- Sn$_2$OF$_2$ (C2/m): an independent-particle absorption spectrum (r²SCAN+rVV10, shifted to HSE06's gap) birefringence at 589 nm 0.260, index of refraction at 589 nm 2.24, computed optical absorption edge minus bandgap 0.15 eV
- K$_3$CoF$_6$ (Fm$\bar{3}$m), gap: own, wavelength: 589, thickness: 500: r2SCAN birefringence at 589 nm 0.000
- beta-Ga$_2$O$_3$ (C2/m): an independent-particle absorption spectrum (r²SCAN+rVV10, shifted to HSE06's gap) birefringence at 589 nm 0.021, index of refraction at 589 nm 1.89, computed optical absorption edge minus bandgap 0.10 eV; vs expt.: refractive index 1.95 (β, at 800 nm, approximate, anisotropy very small)
- Ba$_3$Ti$_2$O$_7$ (I4/mmm): an independent-particle absorption spectrum (r²SCAN, shifted to HSE06's gap) birefringence at 589 nm 0.043, index of refraction at 589 nm 2.26, computed optical absorption edge minus bandgap 0.09 eV
- NaLiSi$_2$C$_4$ (P3m1): an independent-particle absorption spectrum (r²SCAN+rVV10, shifted to HSE06's gap) birefringence at 589 nm 0.090, index of refraction at 589 nm 2.57, computed optical absorption edge minus bandgap 0.00 eV
- Ga$_4$SeS$_3$ (R3m): an independent-particle absorption spectrum (r²SCAN+rVV10, shifted to HSE06's gap) birefringence at 589 nm 0.043, index of refraction at 589 nm 2.69, computed optical absorption edge minus bandgap 0.22 eV
- RbBr$_2$Cl (R3m): an independent-particle absorption spectrum (r²SCAN, shifted to HSE06's gap) birefringence at 589 nm 1.076, index of refraction at 589 nm 2.05, computed optical absorption edge minus bandgap 0.29 eV
- K$_2$S$_2$ (P$\bar{6}$2m): an independent-particle absorption spectrum (r²SCAN+rVV10, shifted to HSE06's gap) birefringence at 589 nm 0.290, index of refraction at 589 nm 1.84, computed optical absorption edge minus bandgap 1.55 eV